{"compound": "BaMg2Sn2", "space_group": "P4/nmm", "method": "HSE06+SOC", "undoped thermopower S at 300 K with relaxation time inversely proportional to the DOS [μV/K]": 5, "undoped thermopower S at 600 K with relaxation time inversely proportional to the DOS [μV/K]": 4, "undoped thermopower S at 900 K with relaxation time inversely proportional to the DOS [μV/K]": -2}
{"compound": "BaMg4Ge3", "space_group": "P4/mmm", "method": "HSE06+SOC", "undoped thermopower S at 300 K with relaxation time inversely proportional to the DOS [μV/K]": -39, "undoped thermopower S at 600 K with relaxation time inversely proportional to the DOS [μV/K]": -48, "undoped thermopower S at 900 K with relaxation time inversely proportional to the DOS [μV/K]": -50}